DFT results

1. Mg6MnGa2 (Cm): r2SCAN E_hull 85 meV per atom, cohesive energy 2.17 eV atom⁻¹, DOS at the Fermi level 0.49 per eV per atom, bare Sommerfeld coefficient 10.44 mJ/(mol K²), crystallographic density D_x 3.20 g/cm³
2. ScZnGa (P63mc): r2SCAN E_hull 0.0 meV per atom, cohesive energy 3.40 eV atom⁻¹, DOS at the Fermi level 0.15 per eV per atom, bare Sommerfeld coefficient 1.08 mJ/(mol K²), crystallographic density D_x 5.74 g/cm³
3. BaZnIn2Sn (Imm2): r2SCAN E_hull 21 meV per atom, cohesive energy 2.78 eV atom⁻¹, DOS at the Fermi level 0.27 per eV per atom, bare Sommerfeld coefficient 3.15 mJ/(mol K²), crystallographic density D_x 6.59 g/cm³, formation energy per atom including spin-orbit coupling -0.472 eV atom⁻¹
4. VPd9Ga2 (P4/mmm): r2SCAN E_hull 18 meV per atom, cohesive energy 4.35 eV atom⁻¹, DOS at the Fermi level 0.70 per eV per atom, bare Sommerfeld coefficient 19.7 mJ/(mol K²), crystallographic density D_x 10.89 g/cm³
5. Na3Eu3GaSb4 (P63mc): r²SCAN+rVV10 E_hull 0.0 meV per atom, cohesive energy 3.13 eV atom⁻¹, DOS at the Fermi level 0.10 per eV per atom, bare Sommerfeld coefficient 2.8 mJ/(mol K²), crystallographic density D_x 5.31 g/cm³, formation energy per atom including spin-orbit coupling -0.875 eV atom⁻¹
6. YAgSb2 (P4/nmm): r2SCAN E_hull 0.0 meV per atom, cohesive energy 3.72 eV atom⁻¹, DOS at the Fermi level 0.27 per eV per atom, bare Sommerfeld coefficient 2.52 mJ/(mol K²), crystallographic density D_x 7.43 g/cm³, formation energy per atom including spin-orbit coupling -0.706 eV atom⁻¹
7. Hf2MoCo (P4/mmm): r2SCAN E_hull 89 meV per atom, cohesive energy 5.96 eV atom⁻¹, DOS at the Fermi level 0.76 per eV per atom, bare Sommerfeld coefficient 7.12 mJ/(mol K²), crystallographic density D_x 12.47 g/cm³, formation energy per atom including spin-orbit coupling -0.192 eV atom⁻¹
8. Ru2Sn3 (Pcca): r2SCAN E_hull 0.0 meV per atom, cohesive energy 4.63 eV atom⁻¹, DOS at the Fermi level 0.04 per eV per atom, bare Sommerfeld coefficient 0.40 mJ/(mol K²), crystallographic density D_x 9.69 g/cm³, formation energy per atom including spin-orbit coupling -0.147 eV atom⁻¹